First-principles data

Compound & Space group & System & lab value & Theory & Result \\
\hline
monoclinic AuAgPd$_2$ & P2/m & - & - & HSE & lowest Γ-point phonon frequency excluding acoustic modes (imaginary reported as negative) 76.55 cm^-1 \\
rhombohedral NbS$_2$ & R$\bar{3}$m & - & - & optB88-vdW & lowest Γ-point phonon frequency excluding acoustic modes (imaginary reported as negative) 201.0 cm^-1 \\
orthorhombic WPbO$_4$ & Cmcm & - & WPbO4 (I41/a): electronic permittivity = 4.3 (single crystal, in the basal plane, 293 K, infrared reflectivity oscillator fit); WPbO4 (stolzite): refractive index = 2.27 (at 589 nm, mineral, anisotropic) & GGA-PBEsol & lowest Γ-point phonon frequency excluding acoustic modes (imaginary reported as negative) -238.2 cm^-1; one-third of the trace of the high-frequency dielectric tensor 7.901; long-wavelength refractive index n$_∞$ averaged over polarisation directions 2.811 \\
Ba2CaF6 & Immm & - & - & r²SCAN & lowest Γ-point phonon frequency excluding acoustic modes (imaginary reported as negative) 83.70 cm^-1; one-third of the trace of the high-frequency dielectric tensor 2.267; long-wavelength refractive index n$_∞$ averaged over polarisation directions 1.506 \\
rhombohedral BiTaNa$_2$O$_6$ & R3 & (10$\bar{1}$0) in-plane biaxial strain of +0.8% & - & r²SCAN & lowest Γ-point phonon frequency excluding acoustic modes (imaginary reported as negative) 71.24 cm^-1; one-third of the trace of the high-frequency dielectric tensor 5.168; long-wavelength refractive index n$_∞$ averaged over polarisation directions 2.273 \\
triclinic GaScAg$_2$SSe$_3$ & P1 & - & - & GGA-PBEsol & lowest Γ-point phonon frequency excluding acoustic modes (imaginary reported as negative) 19.92 cm^-1; one-third of the trace of the high-frequency dielectric tensor 8.084; long-wavelength refractive index n$_∞$ averaged over polarisation directions 2.843 \\
Lu2TeH4 & R-3m & - & - & MACE-MPA-0 (machine-learned potential) & lowest Γ-point phonon frequency excluding acoustic modes (imaginary reported as negative) 66.23 cm^-1 \\
monoclinic ScY$_5$N$_6$ & C2/m & - & - & GGA-PBEsol & lowest Γ-point phonon frequency excluding acoustic modes (imaginary reported as negative) 103.7 cm^-1 \\
orthorhombic ZnNiLa$_2$ & Amm2 & at p = 6 GPa & - & HSE & lowest Γ-point phonon frequency excluding acoustic modes (imaginary reported as negative) 56.13 cm^-1 \\
rhombohedral GeSb$_2$S$_2$Te$_2$ & R3m & - & - & rVV10 & lowest Γ-point phonon frequency excluding acoustic modes (imaginary reported as negative) 27.03 cm^-1 \\
hexagonal PtIrLa & P$\bar{6}$m2 & - & - & PET-OMat-S (machine-learned potential) & lowest Γ-point phonon frequency excluding acoustic modes (imaginary reported as negative) 72.17 cm^-1 \\
MgTe & R-3m & +0.5% biaxial strain in the (0001) plane & - & MACE-MPA-0+D3(BJ) (machine-learned potential) & lowest Γ-point phonon frequency excluding acoustic modes (imaginary reported as negative) 62.81 cm^-1 \\
cubic VTl$_2$F$_6$ & Fm$\bar{3}$m & ε = +1.6% along [111], all other strain components zero & - & GGA-PBEsol & lowest Γ-point phonon frequency excluding acoustic modes (imaginary reported as negative) -26.61 cm^-1 \\
tetragonal InPtRh$_2$ & P4/mmm & - & - & r²SCAN & lowest Γ-point phonon frequency excluding acoustic modes (imaginary reported as negative) 114.5 cm^-1; phonon-induced electrical resistivity parallel to the basal plane at room temperature 11.52 μΩ cm; 300 K lattice-scattering resistivity along c 8.979 μΩ cm; electron-phonon coupling constant λ 0.287; conduction-electron mean free path at room temperature 9.245 nm \\
tetragonal Rh$_2$IrTi$_3$ & P4/mmm & - & - & PET-OMat-S (machine-learned potential) & lowest Γ-point phonon frequency excluding acoustic modes (imaginary reported as negative) 60.74 cm^-1 \\
RbBe4As3 & P4/mmm & - & - & r²SCAN & lowest Γ-point phonon frequency excluding acoustic modes (imaginary reported as negative) 71.55 cm^-1; lattice thermal conductivity at room temperature, averaged over x, y and z 5.360 W/(m·K); 300 K lattice thermal conductivity (LTC) transverse to the c axis 7.133 W/(m·K); κ$_L$ along the c axis at room temperature 1.815 W/(m·K); isotopically pure lattice thermal conductivity κ$_{pure}$ at room temperature, averaged over x, y and z 5.381 W/(m·K) \\